Computed values

compound	symmetry	case	functional	remark	result
GaO	Imm2, No. 44	uniaxial strain ∥ [010]: +1%	r2SCAN meta-GGA	-	softest optical mode frequency at q = 0 (negative if unstable) 134.4 cm-1; mean electronic dielectric constant ε_∞ 4.114; static refractive index n(0) averaged over directions 2.028
In4Te3	Pnnm, No. 58	holes	HSE06+SOC	-	S (600 K, doping 1e+18 cm⁻³) 391 uV/K; S (600 K, doping 1e+19 cm⁻³) 237 uV/K; S (600 K, doping 1e+20 cm⁻³) 108 uV/K; S (600 K, doping 1e+21 cm⁻³) 37 uV/K
Ba3Sr3In2Ir2O12	R32, No. 155	-	HSE06 hybrid DFT	-	calculated energy gap 2.60 eV
Ba2SrTe2	P4/mbm, No. 127	-	r²SCAN+rVV10	-	D(E_F) with spin-orbit interaction 0.19 per eV per atom
Cu2AsS3	Cc, No. 9	-	r2SCAN meta-GGA	-	DOS-weighted average of E − E_F over occupied S 3p states -3.75 eV
Ti3Zn2Sn	Cmmm	-	r2SCAN meta-GGA	-	C11 176 GPa; C12 84.3 GPa; C13 70.6 GPa; C22 172 GPa; C23 69.8 GPa; C33 191 GPa
Sr3Pd3Zn2	Cmcm, No. 63	-	r2SCAN meta-GGA	-	width of the hyperbolic frequency range 0.00 eV; avg. Im ε_inter for λ from 800 to 2500 nm 36
Ba2Pd6AlGe	C2/m, No. 12	-	r2SCAN meta-GGA	-	electronic density of states at the Fermi level N(E_F) 0.36 per eV per atom
a-SiSe	-	-	r²SCAN with HSE06's shift	a learned potential made the glass	refractive index (1550 nm) 2.543
Ba2La2ZnW2O12	R-3	electrons	r²SCAN+SOC	The electrons are so heavy that they may hop rather than move in bands, which the calculation assumes	max. power factor/τ (T = 300 K) 12 ×10¹⁰ W/(m K² s); max. power factor/τ (T = 600 K) 10 ×10¹⁰ W/(m K² s); max. power factor/τ (T = 900 K) 8.8 ×10¹⁰ W/(m K² s)
CF4	I-43m	-	HSE06 hybrid DFT	-	calculated minimum direct band gap 12.38 eV
HfPd5Pt6	P2/m, No. 10	-	r2SCAN meta-GGA	-	ε_2^inter(0.5 eV) 123; ε_2^inter(0.75 eV) 69; ε_2^inter(1 eV) 47; ε_2^inter(1.25 eV) 39; ε_2^inter(1.5 eV) 32; ε_2^inter(2 eV) 23